{"compound": "LaLuTa2O8", "space_group": "P2", "method": "DFT (PBE)", "unit cell volume [Å³]": 158.8, "number of formula units Z": 1, "volume per atom [Å³]": 13.24}
{"compound": "ordered In₀.₇₅Ga₀.₂₅S", "space_group": "Pm, monoclinic", "method": "r2SCAN meta-GGA", "unit cell volume (8 atoms) [Å³]": 191.9, "volume per atom [Å³]": 23.99}
{"compound": "Co₅NiP₃", "space_group": "Amm2, orthorhombic", "method": "DFT (PBE)", "unit cell volume [Å³]": 193.5, "number of atoms in the cell": 18, "volume per atom [Å³]": 10.75}
{"compound": "rock-salt AgCl", "space_group": "Fm3̄m, cubic", "method": "DFT-LDA", "unit cell volume (8 atoms) [Å³]": 153.4}
{"compound": "Hf2ZrS3Se3", "space_group": "Cm", "method": "HSE06+D3", "unit cell volume (Z = 2) [Å³]": 439.5, "volume per atom [Å³]": 24.42}
{"compound": "Ba₂La₂TiNb₂O₁₂", "space_group": "R3̄, rhombohedral", "method": "r2SCAN meta-GGA", "unit cell volume (hexagonal axes, Z = 3) [Å³]": 779.8}
{"compound": "Fe₂HfSe₄", "space_group": "P3̄m1, trigonal", "method": "r2SCAN+rVV10", "unit cell volume [Å³]": 161.3, "number of atoms in the cell": 7, "volume per atom [Å³]": 23.05}
{"compound": "V₃CuN", "space_group": "Pm3̄m, cubic", "method": "r2SCAN meta-GGA", "unit cell volume [Å³]": 58.12, "number of formula units Z": 1}
{"compound": "Sc₄Zn₆SiGe", "space_group": "Fmm2, orthorhombic", "method": "vdW-DF-C09", "unit cell volume (48 atoms) [Å³]": 790.3}
{"compound": "Na₅LiO₆", "space_group": "R32, rhombohedral", "method": "optB88-vdW", "unit cell volume (hexagonal axes, Z = 3) [Å³]": 437.7}
{"compound": "Rb₂(N₃)Br", "space_group": "Pmc2₁, orthorhombic", "method": "r2SCAN meta-GGA", "unit cell volume (Z = 2) [Å³]": 293.9}
{"compound": "Ge₂Sn", "space_group": "P3̄m1, trigonal", "method": "DFT (PBEsol)", "unit cell volume (6 atoms) [Å³]": 160.1, "volume per atom [Å³]": 26.68}
{"compound": "telluronevskite (Bi3TeSe2)", "space_group": "P-3m1", "method": "HSE06 hybrid DFT", "unit cell volume (Z = 2) [Å³]": 396.6, "volume per atom [Å³]": 33.05}
{"compound": "Sn5C4Ge", "space_group": "R3m", "method": "MACE-MPA-0 (machine-learned potential)", "unit cell volume (hexagonal axes) [Å³]": 551.2, "number of formula units Z": 3, "volume per atom [Å³]": 18.37}
{"compound": "TaO2", "space_group": "P63/mmc", "method": "DFT-LDA", "unit cell volume [Å³]": 72.23, "number of atoms in the cell": 6}
{"compound": "Cu₂GeO₄", "space_group": "P4₂/mcm, tetragonal", "method": "r2SCAN+U", "unit cell volume (Z = 2) [Å³]": 163.1, "volume per atom [Å³]": 11.65}
{"compound": "CaYRu2Si2", "space_group": "P4mm", "method": "r2SCAN meta-GGA", "unit cell volume (6 atoms) [Å³]": 117.1, "volume per atom [Å³]": 19.52}
{"compound": "(COS)(CO₂)₇", "space_group": "P2₁, monoclinic", "method": "r2SCAN+rVV10", "unit cell volume [Å³]": 703.2, "number of formula units Z": 2}
{"compound": "Ba₂MnTiO₆", "space_group": "R3̄m, rhombohedral", "method": "r2SCAN meta-GGA", "unit cell volume (hexagonal axes, Z = 6) [Å³]": 782.4}
{"compound": "LaTiCoAu", "space_group": "Amm2", "method": "DFT (PBEsol)", "unit cell volume [Å³]": 153.1, "number of formula units Z": 2}
{"compound": "Ca2LaPt2PdPb3", "space_group": "Amm2", "method": "HSE06 hybrid DFT", "unit cell volume [Å³]": 430.0, "number of atoms in the cell": 18}
{"compound": "Sn₂GeSiO₈", "space_group": "Pmmm, orthorhombic", "method": "rigid-ion Morse (force field)", "unit cell volume [Å³]": 125.3, "number of formula units Z": 1, "volume per atom [Å³]": 10.44}
{"compound": "AlB2N3", "space_group": "Imm2", "method": "optPBE-vdW", "unit cell volume [Å³]": 88.97, "number of atoms in the cell": 12}
{"compound": "HfNb₅Mo₄", "space_group": "P4/mmm, tetragonal", "method": "r2SCAN meta-GGA", "unit cell volume (Z = 1) [Å³]": 173.2}
{"compound": "CsZn₄P₃", "space_group": "P4/mmm, tetragonal", "method": "r2SCAN meta-GGA", "unit cell volume (Z = 1) [Å³]": 171.5, "volume per atom [Å³]": 21.44}
{"compound": "HgAl₂O₄", "space_group": "P4̄2m, tetragonal", "method": "r2SCAN meta-GGA", "unit cell volume (Z = 1) [Å³]": 94.69, "volume per atom [Å³]": 13.53}
{"compound": "TaMo", "space_group": "Pm3̄m, cubic", "method": "DFT (PBE)", "unit cell volume [Å³]": 33.52, "number of atoms in the cell": 2}
{"compound": "Tm₂BiAuV₄O₁₆", "space_group": "P4̄m2, tetragonal", "method": "r2SCAN meta-GGA", "unit cell volume (Z = 1) [Å³]": 310.8}
{"compound": "half-Heusler YPtSb", "method": "DFT (PBE)", "unit cell volume (Z = 4) [Å³]": 290.0}
{"compound": "Zr₃Pt₃Al₂Ga", "space_group": "Amm2, orthorhombic", "method": "MACE-MPA-0 (machine-learned potential)", "unit cell volume [Å³]": 322.3, "number of formula units Z": 2, "volume per atom [Å³]": 17.90}
{"compound": "Y₅As₄Te", "space_group": "Immm, orthorhombic", "method": "r2SCAN+rVV10", "unit cell volume [Å³]": 506.4, "number of formula units Z": 2, "volume per atom [Å³]": 25.32}
{"compound": "Sc₂TaNbO₈", "space_group": "Immm, orthorhombic", "method": "r2SCAN meta-GGA", "unit cell volume [Å³]": 286.4, "number of atoms in the cell": 24}